{"formula": "ordered Mg0.5Cd0.5GeAs2", "sg": "I-4", "case": "As vacancy defect", "xc": "r²SCAN+rVV10 with HSE06 band edges", "unpaired electrons (charge +1)": 0.00, "unpaired electrons (charge 0)": 1, "unpaired electrons (charge -1)": 0.00}
{"formula": "dolomite-type MgSnB2O6", "case": "substitutional N impurity at the O site", "xc": "r²SCAN with HSE06 band edges", "unpaired electrons (charge +3)": 0.00, "unpaired electrons (charge +2)": 1, "unpaired electrons (charge +1)": 0.00, "unpaired electrons (charge 0)": 1, "unpaired electrons (charge -1)": 0.00}
{"formula": "SnHfO4", "sg": "Cmmm", "case": "Sn vacancy defect", "xc": "r²SCAN with HSE06 band edges", "unpaired electrons (charge +4)": 0.00, "unpaired electrons (charge +3)": 1, "unpaired electrons (charge +1)": 1, "unpaired electrons (charge 0)": 0.00, "unpaired electrons (charge -3)": 1}
{"formula": "ZrPO4F", "sg": "C2/c", "case": "O vacancy defect, on the 8f position with (x, y, z) = (0.16, 0.01, 0.41)", "xc": "r²SCAN with HSE06 band edges", "unpaired electrons (charge +2)": 0.00, "unpaired electrons (charge 0)": 0.00, "unpaired electrons (charge -1)": 1}
{"formula": "C12H12CaN2O8", "sg": "P21/c", "case": "C vacancy, site 4e at 0.28 0.58 0.06", "xc": "r²SCAN+rVV10 with HSE06 band edges", "unpaired electrons (charge +1)": 1, "unpaired electrons (charge 0)": 0.00, "unpaired electrons (charge -1)": 1}
{"formula": "ZnTe", "sg": "F-43m", "case": "Hf on Zn's site", "xc": "r²SCAN+rVV10 with HSE06 band edges", "unpaired electrons (charge +2)": 0.00, "unpaired electrons (charge +1)": 1, "unpaired electrons (charge -1)": 1, "unpaired electrons (charge -2)": 0.00}
{"formula": "Y3ONS2", "sg": "C2/m", "case": "N antisite on the S site, lattice site 4i, frac. coords [0.22, 0, 0.15]", "xc": "r²SCAN with HSE06 band edges", "unpaired electrons (charge 0)": 1, "unpaired electrons (charge -1)": 0.00}
{"formula": "ordered In0.5Al0.5N", "sg": "I-42d", "case": "substitutional Mg impurity at the Al site", "xc": "r²SCAN with HSE06 band edges", "unpaired electrons (charge +2)": 1, "unpaired electrons (charge +1)": 0.00, "unpaired electrons (charge 0)": 1, "unpaired electrons (charge -1)": 0.00}